| compound | symmetry | case | theory | result |
|---|---|---|---|---|
| CaIn2O4 | Fd-3m | calculated at 600 K | r2SCAN | median MFP of heat-carrying phonons 59 nm; median group velocity vg of the heat carriers 3.0 km/s; median τ of heat-carrying phonons 16 ps |
| Cl4HIn | C2/c | - | r2SCAN+rVV10 | E above hull 55 meV per atom; crystal binding energy relative to isolated atoms 2.83 eV/atom; density ρ 2.67 g/cm^3 |